Calculated properties

With DFT-r2SCAN, we obtain for Ba2BiRuO6 (space group P63/mmc) a magnetic moment of 0.00 μB per atom.
Calculations on BiNi2GaO6 (bismuth nickel gallium oxide) (space group #146) with DFT-HSE06 yield a magnetic moment of 0.00 μB per atom.
Calculations on Fr4USe4 (francium uranium selenide) (space group #121) with r2SCAN+rVV10 yield a magnetic moment of 0.22 μB per atom.
Calculations on Zr5Ti2N6H2 (space group #166) with DFT-r2SCAN yield a magnetic moment of 0.00 μB per atom.
Calculations on Bi4GeTe7 (space group #164) with r2SCAN+rVV10 yield a magnetic moment of 0.00 μB per atom.
With r2SCAN+rVV10, we obtain for NpHCl6 (space group #2) a magnetic moment of 0.00 μB per atom.
Calculations on Rb2MoF4Br2 (space group #139) with DFT-r2SCAN yield a magnetic moment of 0.22 μB per atom.
With DFT-r2SCAN, we obtain for GeSi3O8 (space group #154) a magnetic moment of 0.00 μB per atom.